Simulation summary

Q: What does r²SCAN give for HfV3Ga2C2 (P3m1)?
A: The conventional cell volume (8 atoms) is 102.8 Å³.

Q: What does GGA-PBE give for the lutetium manganese germanide Lu$_4$MnGe$_8$ (Pmm2, No. 25)?
A: The unit cell volume is 256.1 Å³ and the number of formula units Z is 1.

Task: estimate the GGA-PBE result for In3AlAs4 (Cm).
Answer: unit cell volume 445.0 Å³, number of formula units Z 2 and volume per atom 27.81 Å³

Task: estimate the GGA-PBEsol result for Mn$_3$NbZn$_8$ intermetallic (P3m1, No. 156).
Answer: cell volume V (12 atoms) 164.6 Å³

Q: What does HSE give for Au$_2$Al intermetallic (Fm-3m, No. 225)?
A: The volume of the unit cell is 222.1 Å³ and the number of atoms in the cell is 12.

Task: estimate the LDA result for SnO$_2$ (tin dioxide) (Fd-3m, No. 227).
Answer: unit cell volume (Z = 16) 692.0 Å³ and volume per atom 14.42 Å³

Q: What does LDA give for CaCuZnAl intermetallic (R3m, No. 160)?
A: The volume of the unit cell (hexagonal axes, 12 atoms) is 226.0 Å³ and the volume per atom is 18.83 Å³.

Q: What does HSEsol give for Cs15AgPd8I16Cl32 (Imm2)?
A: The unit-cell volume is 4707 Å³ and the number of atoms in the cell is 144.

Task: estimate the MACE-MPA-0 (machine-learned potential) result for TaNb intermetallic (Pm-3m, No. 221).
Answer: unit-cell volume 36.54 Å³, number of formula units Z 1 and volume per atom 18.27 Å³

Task: estimate the r²SCAN result for Y$_4$FeNi$_3$ intermetallic (I4/mmm, No. 139).
Answer: volume of the conventional unit cell (32 atoms) 605.2 Å³

Q: What does r²SCAN give for Cs$_2$NaAs$_3$O$_9$ (P2$_1$3, No. 198)?
A: The conventional cell volume (60 atoms) is 1152 Å³ and the volume per atom is 19.20 Å³.

Task: estimate the r²SCAN+rVV10 result for the gold tantalum tungsten telluride AuTaWTe$_5$ (P-1, No. 2).
Answer: unit cell volume (48 atoms) 1255 Å³